Calculations on C16H15Br3S2 (#2) with DFT-HSE06 yield a calculated minimum vertical gap between the valence and conduction bands of 3.41 eV and a calculated band gap in the presence of spin-orbit coupling of 3.41 eV.
Experiment gives Si (Fd-3m) a smallest direct gap of 3.4 eV (300 K). Calculations on hexagonal diamond elemental silicon with GW (G0W0@r2SCAN) yield a calculated minimum vertical gap between the valence and conduction bands of 1.87 eV, a Z_VBM of 0.77 and a quasiparticle renormalization factor Z at the CBM of 0.79.
Calculations on strontium selenate (#60) with DFT-HSE06 yield a calculated minimum vertical gap between the valence and conduction bands of 4.19 eV.
Calculations on BiLi6KO6 (#166) with DFT-HSE06 yield a calculated minimum vertical gap between the valence and conduction bands of 3.38 eV, a calculated band gap in the presence of spin-orbit coupling of 3.27 eV and a calculated minimum direct band gap with spin-orbit coupling of 3.42 eV.